At the r2SCAN level, PaPS (#139) shows a unit cell volume (12 atoms) of 233.3 Å³ and a volume per atom of 19.44 Å³. At the r2SCAN level, the copper gallium silicide Cu14GaSi (#38) shows a volume of the unit cell of 374.4 Å³, a number of atoms in the cell of 32 and a volume per atom of 11.70 Å³. At the AM05 level, Rb2K2Zn2SiGe (Amm2) shows a cell volume V (16 atoms) of 516.3 Å³ and a volume per atom of 32.27 Å³. According to r2SCAN, lead chloride phosphate (Pb5(PO4)3Cl) (#176) has a volume of the unit cell of 638.4 Å³ and a number of atoms in the cell of 42. At the r2SCAN level, the Nb-Au compound NbAu2 (#191) shows a unit-cell volume of 51.69 Å³ and a number of atoms in the cell of 3. According to r2SCAN, the Ni-Rh-Ag-Cu compound Ni3RhAg2Cu6 (#107) has a cell volume V (Z = 2) of 297.9 Å³. According to HSE06, dimagnesium silicate (Mg2SiO4) (#148) has a volume of the unit cell (hexagonal axes) of 1571 Å³ and a number of atoms in the cell of 126. According to SevenNet-0+D3(BJ) (machine-learned potential), PbCd3S4 (I-42m) has a unit-cell volume of 437.9 Å³ and a number of atoms in the cell of 16.